Calculated properties

Crystal; Symmetry; Theory; Result
V2MnCs2O6Br2; Cmm2, orthorhombic; r²SCAN+U; "highest magnetic moment on any atom 4.07 μ_B; net magnetization 0.00 T; min(E_non-FM) − EFM -21 meV per magnetic atom"
V3O2F4; Pmn2_1, orthorhombic; r²SCAN+rVV10; "density 4.31 g/cm3; signed distance to the hull of all other phases (positive above) -5 meV/atom; energy of cohesion 5.70 eV per atom"
Sn2CrTlSe6; C2/m, monoclinic; r²SCAN+rVV10; "minimum directional electron effective mass 0.32 mₑ; m*e along the heaviest axis 0.90 mₑ; conduction-band density of states effective mass 0.51 mₑ; CB to CB+1 separation ΔE at the CBM k-point 0.84 eV; minimum energy separation to the next conduction band for states near the CBM 0.35 eV; mh* along the lightest direction 0.21 mₑ"
RuZr2B; P6_3/mmc, hexagonal; PBEsol; formation energy from the elements -0.2 eV per atom